PET-OMAD-S (machine-learned potential) predicts that chalcopyrite GaAlP₂ has a lowest q = 0 optical phonon frequency ν_opt (minus sign if imaginary) of 105.8 cm^-1, a mean coefficient of linear thermal expansion at room temperature of 3.273 ×10⁻⁶ K⁻¹, a Grüneisen γ(300 K) of 0.453, a constant-pressure heat capacity (Cp) at room temperature of 85.48 J/(mol K) and an entropy (298.15 K) of 98.00 J/(mol K).